{"formula": "Ag2ZnSb", "sg": "P-1", "xc": "r²SCAN+rVV10", "unit cell volume (Z = 20) [Å³]": 1556}
{"formula": "K4TeSe", "sg": "P4/mmm", "xc": "r²SCAN", "unit cell volume [Å³]": 249.7, "number of formula units Z": 1}
{"formula": "SbBr3Cl4", "sg": "C2/m", "xc": "optB86b-vdW", "volume of the unit cell (16 atoms) [Å³]": 487.4}
{"formula": "Ca3Cr2Si3O12", "sg": "Ia-3d", "xc": "revTPSS", "cell volume [Å³]": 1744, "number of atoms in the cell": 160, "volume per atom [Å³]": 10.90}